{"compound": "6H-zinc(II) sulfide", "system": "Ge_{S} defect (site 1 of 3), site fraction 1/24", "method": "PBEsol", "remark": "doubtful: the moment doesn't fit the electron count, so bands are partly filled on this k-mesh", "net μ_spin per cell [μ_B]": 0.625, "largest local spin magnetic moment μ_spin [μ_B]": 0.140}
{"compound": "CdCu2SiS3Te", "space_group": "Cm, no. 8", "system": "Bi_{S} defect (site 1 of 2), site fraction 1/12", "method": "PBEsol", "remark": "doubtful", "net μ_spin per cell [μ_B]": 0.148, "largest local spin magnetic moment μ_spin [μ_B]": 0.025}
{"compound": "wurtzite-stannite CdCu2SiSe4", "system": "Nb_{Cd} defect, site fraction 1/4", "method": "r2SCAN+D3(BJ)-ATM", "net μ_spin per cell [μ_B]": 1.005, "largest local spin magnetic moment μ_spin [μ_B]": 0.762}
{"compound": "chalcopyrite zinc tin phosphide", "system": "W_{Sn} defect, site fraction 1/8", "method": "LDA", "remark": "doubtful: the moment doesn't fit the electron count, so bands are partly filled on this k-mesh", "net μ_spin per cell [μ_B]": 1.116, "largest local spin magnetic moment μ_spin [μ_B]": 0.490}